DFT results

Formula, Theory, Elastic stiffness constant C66 [GPa], experiment
hexagonal close-packed zinc metal, BEEF-vdW, 60.0, "C66 63.6 GPa (hcp, 295 K)"